DFT results

Within r2SCAN+D3(BJ), TaW3Se8 (space group Pmm2) is found to have a theoretical energy band gap of 0.00 eV. La2Ga2Sn3 (space group C2/m) was studied in r2SCAN, Reuss's bound at 300 K, where its r2SCAN Reuss-averaged bulk modulus at 300 K equals 49.4 GPa. monoclinic Fr$_{4}$KP$_{4}$ (space group Cm) was studied in r2SCAN+rVV10, where its energy above the ground-state hull equals 14 meV/atom, its theoretical density equals 5.31 g/cm^3 and its energy of formation including the spin-orbit interaction equals -0.491 eV per atom. Tl3AsSe3 (space group R3m) was studied in GGA-PBEsol, where its formation energy equals -0.26 eV per atom. Hf3Ni2Pt2As4 (space group Pm) was studied in r²SCAN, where its plasma energy ħω_p equals 1.33 eV, its rms Fermi velocity ⟨v_F²⟩^(1/2) equals 2.18 ×10⁵ m/s, its electrical resistivity times electron MFP equals 62.4 ×10⁻¹⁶ Ω m², its lowest free-carrier plasma energy equals 0.76 eV, its largest principal plasma frequency equals 1.61 eV and its ρλ product along the best axis equals 42.3 ×10⁻¹⁶ Ω m². trigonal Zr$_{3}$As$_{2}$P (space group P$\bar{3}$m1) was studied in r²SCAN, where its Zr 4d PDOS per atom integrated over occupied states equals 3.1, its zirconium 4d band centre (filled states only, Fermi level at zero) equals -3.43 eV, its As 4s PDOS per atom integrated over occupied states equals 1.5, its arsenic 4s band centre (filled states only, Fermi level at zero) equals -11.96 eV, its As 4p PDOS per atom integrated over occupied states equals 3.8 and its arsenic 4p band centre (filled states only, Fermi level at zero) equals -3.99 eV. triclinic C$_{10}$H$_{12}$S$_{4}$ (space group P$\bar{1}$) was studied in r2SCAN+rVV10, where its electron effective mass at 4° from the b axis equals 0.92 m₀, its effective electron mass at 5° to the a* axis equals 4.6 m₀ and its electron effective mass at 11° from c* equals 18 m₀. Within HSE, MgAlO(PO4) (space group P21/c) is found to have a high-frequency relative permittivity of 2.40, a refractive index (RI) of 1.55, a birefringence Δn of 0.015, a reflectivity below the band gap of 0.046 and an electronic part of the polarisability (α$_{el}$) of 7.34 Å³ per formula unit. Within r²SCAN, orthorhombic Pb$_{2}$OSe (space group Pnma) is found to have a formation energy of -0.84 eV per atom. orthorhombic Cu$_{2}$GaBSe$_{4}$ (space group Ama2) was studied in DFT-LDA, where its mean density of states in a window of roughly ±0.4 eV centred on E$_{F}$ equals 0.116 states/eV per atom. tetragonal LuWO$_{4}$ (space group I4$_{1}$/a) was studied in r2SCAN+U, where its principal component of the electric field gradient at the oxygen site equals -3.88 ×10²¹ V/m², its asymmetry parameter η of the O EFG tensor equals 0.99, its magnitude of the O quadrupole coupling constant equals 2.40 MHz and its highest nuclear quadrupole resonance frequency of oxygen equals 0.637 MHz. Within r²SCAN, tetragonal Ca$_{2}$RhGa$_{12}$ (space group P4/mmm) is found to have a mean Bader atomic volume of calcium of 14.5 Å^3, a mean Bader atomic volume of rhodium of 20.2 Å^3 and a mean Bader atomic volume of gallium of 19.8 Å^3.